Calculated properties

formula & space group & case & theory & remark & result \\
\hline
CoLiGe & #129 & - & DFT-r2SCAN & - & magnetic moment 0.00 μB/atom \\
P2O5 & Fdd2 & - & DFT-r2SCAN & - & largest shear thickness coupling k2 18.2 %; largest clamped film e31f 0.36 C/m² \\
InZrHf₂C & #123 & - & DFT-r2SCAN & - & computed band gap with spin-orbit coupling 0.00 eV \\
AlGa₂As₃ & #146 & Ge replacing Al (site 1 of 2), 1 out of 8 & DFT-PBEsol & doubtful & net spin moment of the cell 0.186 μB; largest spin moment on one atom 0.022 μB \\
GaFe₃Li₄O₈ & #115 & - & r2SCAN+U+rVV10 & - & bulk modulus 145 GPa \\
WCaON₂ & #26 & (110) face, O-terminated, with N beneath, from the bulk band edges & DFT-HSE06 & - & surface ionization energy 6.43 eV \\
ordered FeSe₀.₅S₁.₅ & #6 & - & DFT-r2SCAN & - & powder d 20.5 pm/V; largest d with pump and harmonic polarised alike 37.5 pm/V; Miller ratio 0.006 pm/V \\
Ti₃SiN & #63 & (011) face & r2SCAN+rVV10 & - & surface energy 2.65 J/m2 \\
Cr₂ZnBaO₈ & #148 & neutral Zn vacancy, relative to the pure elements, supercell of 48 atoms & DFT-PBEsol & - & formation energy 6.73 eV \\
TiBa₃O₅ & #215 & - & MACE-MPA-0 (machine-learned potential) & - & formation energy -2.99 eV/atom \\
HoRh2Si2 & I4/mmm & - & DFT-r2SCAN & - & formation energy -1.20 eV/atom \\
ordered GdInSe₂.₅S₀.₅ & #8 & - & r2SCAN+D3(BJ) & - & bulk modulus 35 GPa \\